Computed values

Q: What does DFT-r2SCAN give for Rh<sub>2</sub>B (Fdd2)?
A: The absorption cross section per unit volume of a small sphere in water from 400 to 700 nm is 16 μm²/μm³ and the absorption cross section per unit volume of a small sphere in water from 700 to 1350 nm is 3.9 μm²/μm³.

Q: What does r2SCAN+U give for K3UBr6 (P2_1/c, No. 14)?
A: The unsigned on-site spin magnetic moment (U, w/ SOC) is 2.68 μ_B and the net spin magnetisation including spin-orbit coupling is 2.90 μB per formula unit.

Q: What does r2SCAN+rVV10 give for Cs<sub>3</sub>Y<sub>2</sub>Br<sub>9</sub> (01-12) (R-3c) (top layer Br, then Cs)?
A: The isotropic surface stress f (tensile positive) is 0.2 N/m.

Measurements on unstrained Ti3InN (cubic, Pm-3m) find a density of 6.15 g/cm³ (X-ray density).
Q: What does DFT-r2SCAN give for Ti<sub>3</sub>InN (Pm-3m) ((001) plane strained biaxially by +2%)?
A: The calculated density is 6.136 g/cm³, the average nearest-neighbor distance ⟨d<sub>NN</sub>⟩ is 2.252 angstrom, the minimum distance from N to its nearest neighbors is 2.027 angstrom, the largest N–ligand distance in the first coordination shell is 2.132 angstrom and the lattice strain Δd/d<sub>0</sub> of the (001) planes is -3.048 %.

Task: estimate the HSE06+D3(BJ) result for C12H6S6 (C2/c).
Answer: m<sub>e</sub>* 1.80 mₑ

Task: estimate the DFT-r2SCAN result for CuZnV2O7 (C2) (at 300 K).
Answer: 50% thermal conductivity accumulation frequency 42 1/cm and 90% thermal conductivity accumulation frequency 222 1/cm

Q: What does DFT-PBEsol give for Ca<sub>2</sub>PdPtGa<sub>4</sub>Sn<sub>2</sub> (Amm2)?
A: The V/N is 21 Å^3/atom.

Q: What does r2SCAN + SOC give for holes in ZnSiAsP (I212121)?
A: The highest power factor normalised by the relaxation time at room temperature is 13 ×10¹⁰ W/(m K² s), the highest power factor normalised by the relaxation time at 600 K is 43 ×10¹⁰ W/(m K² s) and the highest power factor normalised by the relaxation time at 900 K is 79 ×10¹⁰ W/(m K² s).

Q: What does r2SCAN+rVV10 with HSE06 band edges give for Ga on Se's site in BaGa2Se4 (Cccm) (site 8k at 0.25 0.25 0.16) (remark: further charges may be stable)?
A: The luminescence band width at room temperature for capture of a hole by the defect with charge 0 is 0.39 eV.

Task: estimate the r2SCAN+rVV10 with HSE06 band edges result for R-3m CdCl2(0001) on Immm CsS(010).
Answer: valence band discontinuity ΔE<sub>v</sub> (positive if higher in CdCl<sub>2</sub>) -4.17 eV and conduction band discontinuity ΔE<sub>c</sub> (positive if higher in CdCl<sub>2</sub>) -2.01 eV

Task: estimate the DFT-HSE06 result for the neutral platinum vacancy (next to 2 S and 4 Se) in a sheet of Pt<sub>2</sub>SSe<sub>3</sub> (simulation box of 24 atoms).
Answer: calculated widest gap in the density of states around E<sub>F</sub> 0.983 eV and calculated highest occupied to lowest unoccupied eigenvalue gap 0.983 eV

Task: estimate the DFT-HSE06 result for NiPS (P21/c).
Answer: calculated band gap 0.0 eV

Task: estimate the DFT-r2SCAN result for AcAg2 (P6/mmm).
Answer: unscreened intraband plasma energy 5.08 eV, minimum unscreened ħω_p over polarizations 3.98 eV, lowest volume plasmon energy E<sub>p</sub> 11.10 eV, negative of the ratio of the real to the imaginary part of the permittivity at 633 nm 1.8, solar absorptance α<sub>s</sub> (opaque) 28 % and T<sub>vis</sub> of a 10 nm film 46 %

Task: estimate the r2SCAN+U result for BiFeO4 (I41/a).
Answer: O-site V<sub>zz</sub> 9.43 ×10²¹ V/m², O quadrupolar asymmetry parameter η<sub>Q</sub> 0.73, absolute value of the nuclear quadrupole coupling constant of oxygen 5.83 MHz and highest NQR transition frequency for O 1.61 MHz

Q: What does PET-OMat-S (machine-learned potential) give for Hf2MoAu (P4/mmm)?
A: The E<sub>f</sub> is -0.4 eV atom⁻¹.

Task: estimate the DFT-r2SCAN result for Na5AmO6 (C2/m).
Answer: rms displacement u<sub>rms</sub> of Na along [100] at T = 298 K 0.139 angstrom, rms vibrational amplitude of Na in the b direction at 298 K 0.104 angstrom, rms displacement of Na along c at 298 K 0.139 angstrom, rms displacement u<sub>rms</sub> of Am along [100] at T = 298 K 0.066 angstrom, rms vibrational amplitude of Am in the b direction at 298 K 0.065 angstrom and rms displacement of Am along c at 298 K 0.069 angstrom

Task: estimate the DFT-r2SCAN result for PdGa4 (P-421c).
Answer: V/N 17 Å^3/atom

Task: estimate the r2SCAN shifted to the HSE06 gap result for LuRhF7 (P21).
Answer: calculated excess of the optical onset over the energy gap 0.05 eV, direct-transition absorption onset at α = 10 × 10⁴ cm⁻¹ 2.34 eV, direct contribution to the absorption coefficient at 589 nm 0.00 per μm and η<sub>max</sub> of an ideal 0.5 μm thick solar cell (direct transitions only) 8.7 %

Q: What does r2SCAN+U give for FeIrO4 (I41md)?
A: The bulk modulus B<sub>0</sub> is 225 GPa.

Q: What does r2SCAN+U give for Ba<sub>2</sub>Co(AsO<sub>4</sub>)<sub>2</sub> (P-1)?
A: The separation of the two highest valence bands in the VBM spin channel is 0.00 eV.

Task: estimate the DFT-r2SCAN result for ScRhIrSi2 (I-4m2, No. 119).
Answer: C<sub>11</sub> 309 GPa, C<sub>12</sub> 148 GPa, C<sub>13</sub> 113 GPa, C<sub>33</sub> 329 GPa, C<sub>44</sub> 78.0 GPa and C<sub>66</sub> 143 GPa

Task: estimate the DFT-r2SCAN result for LaCuO<sub>2</sub> (P6<sub>3</sub>/mmc).
Answer: minimum optical phonon frequency ω<sub>min</sub> at the Γ point (imaginary modes negative) 30.36 1/cm

Task: estimate the r2SCAN with HSE06 band edges result for Mg on Na's site in Na2LuMoO4(PO4) (Ibca) (remark: further charges may be stable).
Answer: unpaired-spin count for q = +1 0.00 and unpaired-spin count for q = 0 1

Q: What does r2SCAN+rVV10 give for Cd<sub>3</sub>ZnSe<sub>4</sub> (P-43m)?
A: The bulk-to-shear modulus ratio is 3.32, the longitudinal sound velocity is 3.79 km s⁻¹, the transverse speed of sound is 1.76 km s⁻¹, the mean acoustic wave velocity is 1.98 km s⁻¹, the T<sub>D</sub> is 197 K and the glass limit of κ<sub>lat</sub> is 0.45 W m-1 K-1.

Q: What does DFT (LDA) give for Te4As3PS2 (Cm) (remark: doubtful)?
A: The hole conductivity effective mass (directional harmonic mean) is 0.215 mₑ.

Task: estimate the DFT-r2SCAN result for TaV (P6<sub>3</sub>/mmc).
Answer: imaginary dielectric function ε<sub>2</sub> (interband only) at 0.5 eV 60, imaginary dielectric function ε<sub>2</sub> (interband only) at 0.75 eV 48, imaginary dielectric function ε<sub>2</sub> (interband only) at 1 eV 51, imaginary dielectric function ε<sub>2</sub> (interband only) at 1.25 eV 49, imaginary dielectric function ε<sub>2</sub> (interband only) at 1.5 eV 44 and imaginary dielectric function ε<sub>2</sub> (interband only) at 2 eV 37

Task: estimate the r2SCAN+rVV10 result for Na<sub>2</sub>Ir(OH)<sub>6</sub> (P-1).
Answer: minimum O–H interatomic distance 0.97 angstrom, minimum Ir–O interatomic distance 1.99 angstrom and minimum Na–O interatomic distance 2.32 angstrom

Task: estimate the r2SCAN+U result for LiFeSi2O6 (C2/c) (remark: has imaginary modes).
Answer: minimum phonon frequency (negative if imaginary) -46 1/cm, largest phonon frequency in the Brillouin zone 1165 1/cm and maximum ω<sub>LO</sub>(Γ) 1165 1/cm

Q: What does DFT-r2SCAN give for AgAu5 (P4/mmm)?
A: The average Bader charge of Ag is 0.23 e and the average Bader charge of Au is -0.05 e.

Task: estimate the r2SCAN+rVV10 result for CH<sub>5</sub>FO<sub>4</sub>PSc (P2<sub>1</sub>2<sub>1</sub>2<sub>1</sub>).
Answer: electron DOS effective mass 13 mₑ, effective DOS N<sub>c</sub> (T = 300 K) 1.2e+21 cm^-3, energy separation to the next conduction band 0.00 eV, hole effective mass m<sub>h</sub>* 5.4 mₑ, hole density-of-states effective mass 5.6 mₑ and effective density of states for holes at room temperature 3.3e+20 cm^-3

Q: What does r2SCAN + SOC give for La2Ti2O5Se2 (C2/m) (remark: The undoped crystal's own electrons and holes change the coefficient by 10 μV/K or more up to 10¹⁸ per cm³ at 900 K, and the second set's often at heavier doping and lower temperature too. Those values hang on the gap, and on giving electrons and holes the same relaxation time. r2SCAN usually makes a gap too narrow. HSE06 gives these bands a gap of 1.50 eV)?
A: The undoped Seebeck coefficient along the best-conducting direction at 600 K is 219 μV/K, the undoped Seebeck coefficient along the best-conducting direction at 900 K is 146 μV/K, the intrinsic S at T = 600 K along the principal axis with the second-largest σ is 208 μV/K, the intrinsic S at T = 900 K along the principal axis with the second-largest σ is 143 μV/K and the 600 K undoped thermopower along the axis of third-highest σ is -517 μV/K.

Q: What does DFT-r2SCAN give for Cu<sub>2</sub>SiS<sub>3</sub> (Cmc2<sub>1</sub>) (calculated at 300 K)?
A: The median mean free path of heat-carrying phonons is 210 nm, the median group velocity of heat-carrying phonons is 2.8 km s⁻¹ and the median heat-carrier lifetime is 70 ps.